DFT results

## Y2FeAl3 (space group R-3m)
DFT (r2SCAN) results
total spin moment per formula unit: 2.56 μB

## rhombohedral silver nickel cobalt oxide (AgNiCo3O8) (space group R-3m)
DFT (r2SCAN) results
remark: the magnetic order is undecided
total magnetic moment per formula unit: 2.00 Bohr magnetons

## RbTiF4 (space group P4/mmm)
r²SCAN+U results
total spin moment per formula unit: 0.00 μB

## cubic chromium iridium germanide (CrIr2Ge) (space group Fm-3m)
PBEsol+SOC results
remark: another spin order may be lower
total magnetic moment: 3.76 μB/formula unit

## triclinic calcium bismuth vanadium oxide (CaBi6V4O20) (space group P-1)
r²SCAN+U results
net moment per formula unit: 0.00 μB

## trigonal GdTiSbO6 (space group P312)
DFT (r2SCAN) results
magnetic moment per formula unit: 7.00 μB

## monoclinic VFeP2S6 (space group C2)
r²SCAN+rVV10 results
remark: another spin order may be lower
total magnetic moment: 1.0 μB per formula unit

## O′3-type Na3SbCo2O6
BLYP results
magnetic moment per formula unit: 6.0 μB

## triclinic silver manganese indium sulfide (AgMnInS3) (space group P1)
hybrid DFT (HSE06) results
magnetic moment: 0.00 μB per formula unit

## monoclinic lanthanum aluminum telluride (LaAl3Te6) (space group P2/c)
r²SCAN+rVV10 results
net magnetic moment: 0.00 μB/formula unit

## CdMnTe2 (space group Pmm2)
optB88-vdW+U results
remark: not the ground state
net moment: 5.0 μB/formula unit

## hexagonal aluminum hafnium nitride (AlHf4N3) (space group P-6m2)
DFT (r2SCAN) results
net moment per formula unit: 0.00 μB

## triclinic NiGa7Si8O28 (space group P1)
DFT (r2SCAN) results
total magnetic moment per formula unit: 0.00 μB

## rhombohedral iron nickel titanium oxide (FeNiTi2O6) (space group R3)
PBE+U results
remark: another spin order may be lower
total spin moment: 6.0 μB per formula unit

## tetragonal potassium sodium manganese hydride (KNa2MnH5) (space group I4/mcm)
DFT (r2SCAN) results
net magnetic moment: 0.00 μB/formula unit

## orthorhombic potassium arsenide (KAs) (space group P2_12_12_1)
r²SCAN+rVV10 results
total spin moment per formula unit: 0.00 μB